First-principles data

With r²SCAN, we obtain for the (001) face of NiBaC2 (Amm2) (ISPIN = 1) an E_surf of 0.91 J m⁻².
Calculations on the (101) face of InAuSr (Pnma) with r2SCAN+rVV10 yield an E_surf of 0.76 J m⁻².